Calculated properties

compound, symmetry, method, result
monoclinic ScY2NaS4, "C2/m, no. 12", PET-MAD-S 1.6 (machine-learned potential), conventional cell volume (16 atoms) 327.6 Å³
PtAg5, P-6m2, DFT (r2SCAN), cell volume V 100.8 Å³; number of formula units Z 1